Y2RuIr (Fm-3m) / r²SCAN / volume of the conventional unit cell (Z = 4): 314.9 Å³
barium hexafluorostannate (R-3m) / r2SCAN+SOC / volume of the unit cell (hexagonal axes): 363.1 Å³ / number of atoms in the cell: 24
Pb2TiSiO6 (P4/mmm) / mBEEF / unit-cell volume (10 atoms): 112.9 Å³ / volume per atom: 11.29 Å³
Li4TeO4 (Cm) / r²SCAN / unit cell volume (18 atoms): 236.5 Å³ / volume per atom: 13.14 Å³